Simulation summary

YCuSe2 [P2/m], yttrium vacancy, 1a position (0, 0, 0), optimal growth conditions for forming this defect by r²SCAN with HSE06 band edges -> ΔE_f(q = 0) with the Fermi energy at the VBM 2.73 eV, ΔE_f(q = -1) with the Fermi energy at the VBM 2.75 eV, ΔE_f(q = -2) with the Fermi energy at the VBM 2.98 eV, ΔE_f(q = -3) with the Fermi energy at the VBM 3.40 eV
Rb2PuBr4Cl2 [C2/m] by r²SCAN+rVV10 -> cohesion energy 3.53 eV atom⁻¹, density 4.51 g/cm^3, formation enthalpy with spin-orbit coupling -2.001 eV atom⁻¹
CaGeTe2 [R-3m] by r²SCAN+rVV10 -> proportion of the positive part of the thermal expansion coefficient α at 300 K cancelled by phonons with Grüneisen parameter γ < 0, from the r2SCAN functional 0.00 %, minimum principal CTE α_min at 300 K (r2SCAN) 9.9 ppm/°C, maximum directional CTE α_max (r2SCAN, 300 K) 31.3 ppm/°C, lowest axial thermal expansivity at 300 K from DFT using r2SCAN with dispersion 9.9 ppm/°C
Ca2TiSn2O8 [C2/m] by r²SCAN -> constant-volume specific heat capacity at 298 K 0.507 J/g·K
CaAl2Si2-type BaMg2As2, magnesium interstitial, growth conditions most conducive to defect formation by r²SCAN+rVV10 with HSE06 band edges (remark: further charges may be stable) -> ΔE_f(q = +2) with the Fermi energy at the VBM -1.30 eV, ΔE_f(q = +1) with the Fermi energy at the VBM 0.27 eV, ΔE_f(q = 0) with the Fermi energy at the VBM 1.91 eV
MnGeSe4 [P2/m], at 300 K by r²SCAN+rVV10 -> Λ_median of heat-carrying phonons 41 nm, thermal-conductivity-weighted median phonon group velocity 2.4 km s⁻¹, median τ of heat-carrying phonons 14 ps
WAl [Pm-3m] by PET-OMAD-S (machine-learned potential) -> atomic volume 15.0 Å^3/atom
MoPd4 [R-3m] by LDA -> near-Fermi-level density of states (DOS, window half-width ≈ 0.2 eV) 1.328 states/eV per atom
K3Cu2CrCl9 [C2/m] by r²SCAN+U -> atomic volume 23.9 Å^3/atom
Sr2MgS3 [P-3m1] by HSE -> theoretical energy gap 3.42 eV
CuTiPS5 [P-1] by r²SCAN+rVV10 shifted to the HSE06 gap -> theoretical excess of the optical onset over the energy gap 0.39 eV, threshold energy for direct absorption of 10 per micrometer 2.21 eV, direct absorption coefficient at 589 nm 3.2 per μm, η_max of an ideal 0.5 μm thick solar cell (direct transitions only) 22.4 %
SrZnOS [Cmc21] by r²SCAN -> maximum thickness-shear-mode (TSM) coupling coefficient k² 5.9 %, largest effective e_31 of a substrate-clamped film 0.51 C m⁻², maximum thin-film energy harvesting figure of merit 3.0 GPa
stibioclaudetite (SbAsO3) [P21/c], oxygen vacancy, 4e site at (0.14, 0.21, 0.57), most favorable growth conditions for the defect by r²SCAN+rVV10 with HSE06 band edges (remark: further charges may be stable) -> ΔE_f(q = +2) with the Fermi energy at the VBM -2.07 eV, ΔE_f(q = +1) with the Fermi energy at the VBM -0.30 eV, ΔE_f(q = 0) with the Fermi energy at the VBM 1.09 eV, ΔE_f(q = -1) with the Fermi energy at the VBM 5.17 eV, ΔE_f(q = -2) with the Fermi energy at the VBM 8.44 eV
LaCuTe2 [P-421m] by r²SCAN+rVV10 -> average Bader volume of Cu 19.5 Å³, average Bader volume of La 23.3 Å³, average Bader volume of Te 42.4 Å³
K3Pr2TmTe6 [C2/m] by r²SCAN+rVV10 (remark: 4f levels left out) -> E_above_hull 5 meV/atom, density 5.08 g/cm^3, formation enthalpy with spin-orbit coupling -1.640 eV atom⁻¹
LiCu2Rh3S6 [R-3] by PBEsol0 -> theoretical energy gap 1.92 eV